r2SCAN + spin-orbit coupling run on rhombohedral Ba2 O8 P2 Sr1 (R-3m), mobile electrons finished: maximum power factor divided by relaxation time at 300 K = 13 ×10¹⁰ W/(m K² s), maximum power factor divided by relaxation time at 600 K = 31 ×10¹⁰ W/(m K² s), maximum power factor divided by relaxation time at 900 K = 51 ×10¹⁰ W/(m K² s)
HSE06 + spin-orbit coupling run on orthorhombic In3 O7 V1 (Cmcm), mobile electrons finished: maximum power factor divided by relaxation time at 300 K = 12 ×10¹⁰ W/(m K² s), maximum power factor divided by relaxation time at 600 K = 28 ×10¹⁰ W/(m K² s), maximum power factor divided by relaxation time at 900 K = 46 ×10¹⁰ W/(m K² s)
HSE06 + spin-orbit coupling run on In4AsP3 (P-43m), holes finished: maximum power factor divided by relaxation time at 300 K = 10 ×10¹⁰ W/(m K² s), maximum power factor divided by relaxation time at 600 K = 35 ×10¹⁰ W/(m K² s), maximum power factor divided by relaxation time at 900 K = 69 ×10¹⁰ W/(m K² s)
r2SCAN + spin-orbit coupling run on tetragonal CsPb2Cl5, mobile electrons finished: maximum power factor divided by relaxation time at 300 K = 6.5 ×10¹⁰ W/(m K² s), maximum power factor divided by relaxation time at 600 K = 15 ×10¹⁰ W/(m K² s), maximum power factor divided by relaxation time at 900 K = 20 ×10¹⁰ W/(m K² s)
HSE06 + spin-orbit coupling run on ZnSiP (C2/m), holes finished: maximum power factor divided by relaxation time at 300 K = 4.3 ×10¹⁰ W/(m K² s), maximum power factor divided by relaxation time at 600 K = 14 ×10¹⁰ W/(m K² s), maximum power factor divided by relaxation time at 900 K = 28 ×10¹⁰ W/(m K² s)
r2SCAN + spin-orbit coupling run on Ca2GaGeN (P21/m), holes (remark: The undoped crystal's own electrons and holes change the coefficient by 10 μV/K or more up to 10¹⁹ per cm³ at 300 K, up to 10¹⁹ at 600 K and up to 10²⁰ at 900 K, and the second set's often at heavier doping and lower temperature too. Those values hang on the gap, and on giving electrons and holes the same relaxation time. r2SCAN usually makes a gap too narrow. HSE06 gives these bands a gap of 0.42 eV) finished: maximum power factor divided by relaxation time at 300 K = 6.1 ×10¹⁰ W/(m K² s), maximum power factor divided by relaxation time at 600 K = 20 ×10¹⁰ W/(m K² s), maximum power factor divided by relaxation time at 900 K = 35 ×10¹⁰ W/(m K² s)
HSE06 + spin-orbit coupling run on orthorhombic O1 Pb1 (Pnma), hole-type charge carriers finished: maximum power factor divided by relaxation time at 300 K = 9.3 ×10¹⁰ W/(m K² s), maximum power factor divided by relaxation time at 600 K = 32 ×10¹⁰ W/(m K² s), maximum power factor divided by relaxation time at 900 K = 53 ×10¹⁰ W/(m K² s)
r2SCAN + spin-orbit coupling run on alpha-Ag3VO4, mobile electrons (remark: The undoped crystal's own electrons and holes change the coefficient by 10 μV/K or more up to 10¹⁸ per cm³ at 900 K, and the second set's often at heavier doping and lower temperature too. Those values hang on the gap, and on giving electrons and holes the same relaxation time. r2SCAN usually makes a gap too narrow. HSE06 gives these bands a gap of 2.03 eV) finished: maximum power factor divided by relaxation time at 300 K = 8.6 ×10¹⁰ W/(m K² s), maximum power factor divided by relaxation time at 600 K = 21 ×10¹⁰ W/(m K² s), maximum power factor divided by relaxation time at 900 K = 32 ×10¹⁰ W/(m K² s)
r2SCAN + spin-orbit coupling run on tetragonal F1 P5 Sr8 (I-4), mobile electrons finished: maximum power factor divided by relaxation time at 300 K = 2.8 ×10¹⁰ W/(m K² s), maximum power factor divided by relaxation time at 600 K = 7.9 ×10¹⁰ W/(m K² s), maximum power factor divided by relaxation time at 900 K = 13 ×10¹⁰ W/(m K² s)
HSE06 + spin-orbit coupling run on tetragonal Pd1 Ru1 Sb2 Zr2 (I-42d), hole-type charge carriers finished: maximum power factor divided by relaxation time at 300 K with a Seebeck coefficient magnitude of at least 100 μV/K = 12 ×10¹⁰ W/(m K² s)
HSE06 + spin-orbit coupling run on MgTa2S4 (Imm2), holes finished: maximum power factor divided by relaxation time at 300 K with a Seebeck coefficient magnitude of at least 100 μV/K = 3.4 ×10¹⁰ W/(m K² s), maximum power factor divided by relaxation time at 600 K with a Seebeck coefficient magnitude of at least 100 μV/K = 14 ×10¹⁰ W/(m K² s), maximum power factor divided by relaxation time at 900 K with a Seebeck coefficient magnitude of at least 100 μV/K = 31 ×10¹⁰ W/(m K² s)
r2SCAN + spin-orbit coupling run on monoclinic Bi2 O7 Ti2 (C2/m), mobile electrons finished: maximum power factor divided by relaxation time at 300 K = 6.4 ×10¹⁰ W/(m K² s), maximum power factor divided by relaxation time at 600 K = 17 ×10¹⁰ W/(m K² s), maximum power factor divided by relaxation time at 900 K = 23 ×10¹⁰ W/(m K² s)
r2SCAN + spin-orbit coupling run on orthorhombic Ca1 Cr1 O4 (Cmcm), hole-type charge carriers finished: maximum power factor divided by relaxation time at 300 K = 16 ×10¹⁰ W/(m K² s), maximum power factor divided by relaxation time at 600 K = 29 ×10¹⁰ W/(m K² s), maximum power factor divided by relaxation time at 900 K = 35 ×10¹⁰ W/(m K² s)
HSE06 + spin-orbit coupling run on Sr4Hf3O10 (I4/mmm), electrons finished: maximum power factor divided by relaxation time at 600 K with a Seebeck coefficient magnitude of at least 100 μV/K = 12 ×10¹⁰ W/(m K² s), maximum power factor divided by relaxation time at 900 K with a Seebeck coefficient magnitude of at least 100 μV/K = 29 ×10¹⁰ W/(m K² s)
HSE06 + spin-orbit coupling run on γ-Li2BeSiO4, mobile electrons finished: maximum power factor divided by relaxation time at 300 K = 3.1 ×10¹⁰ W/(m K² s), maximum power factor divided by relaxation time at 600 K = 8.7 ×10¹⁰ W/(m K² s), maximum power factor divided by relaxation time at 900 K = 16 ×10¹⁰ W/(m K² s)
HSE06 + spin-orbit coupling run on layered perovskite K2La2Ti3O10, hole-type charge carriers finished: maximum power factor divided by relaxation time at 300 K = 21 ×10¹⁰ W/(m K² s), maximum power factor divided by relaxation time at 600 K = 37 ×10¹⁰ W/(m K² s), maximum power factor divided by relaxation time at 900 K = 45 ×10¹⁰ W/(m K² s)